Computed values

1. Sr4Rh (Cmce): DFT (r2SCAN) ω_p 2.6 eV, root-mean-square Fermi velocity 0.41 ×10⁶ m/s, D(E_F) including both spins 0.68 per eV per atom, λ_ep 0.12, transport e-ph coupling strength (λ_tr) 0.12, phonon energy at which the cumulative transport electron-phonon coupling reaches half its total 8.4 meV
2. hexagonal Laves phase CaMg2: DFT (r2SCAN) ħω_p,a 4.2 eV, Drude plasma energy ħω_p in the c direction 4.4 eV
3. CoTe2 (P-3m1): PBEsol with spin–orbit coupling ħω_p,a 5.0 eV, Drude plasma energy ħω_p in the c direction 3.4 eV
4. Sc2InS (R-3m): DFT (r2SCAN) ħω_p,a 4.1 eV, Drude plasma energy ħω_p in the c direction 3.1 eV
5. TaW3 (P4/mmm): PBEsol with spin–orbit coupling ω_p 6.6 eV, root-mean-square Fermi velocity 0.83 ×10⁶ m/s, D(E_F) including both spins 0.39 per eV per atom, λ_ep 0.18, transport e-ph coupling strength (λ_tr) 0.18, phonon energy at which the cumulative transport electron-phonon coupling reaches half its total 20 meV
6. YCo2B2 (I4/mmm): DFT (r2SCAN) ω_p 4.3 eV, root-mean-square Fermi velocity 0.54 ×10⁶ m/s, ω_log 33 meV, Allen–Dynes root-mean-square phonon frequency ω_2 43 meV, EPC constant λ × second moment of the phonon energy ⟨ω²⟩ 420 meV², λ-weighted median phonon energy 31 meV
7. Sc2Ni2Sn (P4/mbm): DFT (r2SCAN) ħω_p,a 3.1 eV, Drude plasma energy ħω_p in the c direction 6.1 eV
8. HfCu2P2 (P-3m1): PBEsol with spin–orbit coupling ω_p 2.9 eV, root-mean-square Fermi velocity 0.63 ×10⁶ m/s, D(E_F) including both spins 0.12 per eV per atom, λ_ep 0.14, transport e-ph coupling strength (λ_tr) 0.16, phonon energy at which the cumulative transport electron-phonon coupling reaches half its total 16 meV